Simulation summary

Crystal; Symmetry; Functional; Remark; Result
CsNaAgI3; P21/m; r²SCAN+rVV10; -; "energy above hull 19 meV/atom; cohesive energy 2.74 eV/atom; density 4.49 g/cm³; formation energy with spin-orbit coupling -1.154 eV/atom"
monoclinic Cs3PrY2Se6; C2/m, #12; r²SCAN+rVV10; 4f levels left out; "energy above hull 4 meV/atom; density 5.01 g/cm³"
triclinic Ba2NiTe4O10Cl2; P-1, #2; r²SCAN+U; -; "energy above hull 0.0 meV/atom; density 5.05 g/cm³; formation energy with spin-orbit coupling -1.752 eV/atom"
monoclinic FrCrP2S7; C2, #5; r²SCAN+rVV10; -; "energy above hull 0.0 meV/atom; density 3.34 g/cm³; formation energy with spin-orbit coupling -0.736 eV/atom"
Li2MgHgF8; Cmmm; r2SCAN meta-GGA; -; "energy above hull 71 meV/atom; cohesive energy 3.42 eV/atom; density 4.69 g/cm³; formation energy with spin-orbit coupling -2.399 eV/atom"
orthorhombic CsCuNpS3; Cmcm, #63; r²SCAN+rVV10; -; "energy above hull 0.0 meV/atom; cohesive energy 4.73 eV/atom; density 5.67 g/cm³; formation energy with spin-orbit coupling -1.542 eV/atom"
tetragonal Cs2VBr5; I4mm, #107; r²SCAN+U+rVV10; -; "energy above hull 66 meV/atom; density 3.91 g/cm³"
cubic Ba2CrSbO6; Fm-3m, #225; r²SCAN+U; -; "energy above hull 0.0 meV/atom; density 6.89 g/cm³; formation energy with spin-orbit coupling -2.567 eV/atom"
triclinic C9H10N4O2S; P-1, #2; r²SCAN+rVV10; -; "energy above hull 324 meV/atom; cohesive energy 4.71 eV/atom; density 1.60 g/cm³"
orthorhombic La9Ni5O19; Fmm2, #42; r²SCAN+U; -; "energy above hull 66 meV/atom; density 6.51 g/cm³"
monoclinic C5H7NO; P21/c, #14; r²SCAN+rVV10; -; "energy above hull 124 meV/atom; cohesive energy 4.73 eV/atom; density 1.37 g/cm³"
rhombohedral SrSnS3; R-3, #148; r²SCAN+rVV10; -; "energy above hull 99 meV/atom; cohesive energy 4.17 eV/atom; density 3.92 g/cm³; formation energy with spin-orbit coupling -1.237 eV/atom"